Computed values

We ran r²SCAN on Tl3VS4 (space group No. 217) and found that its volume of the unit cell (Z = 2) is 437.3 Å³ and its volume per atom is 27.33 Å³.
We ran DFT-LDA on CoGe (space group No. 191) and found that its unit cell volume (Z = 3) is 78.64 Å³.